{"compound": "CsGaSi2O6", "space_group": "C2221", "method": "DFT (r2SCAN)", "conventional cell volume (Z = 4) [Å³]": 668.4}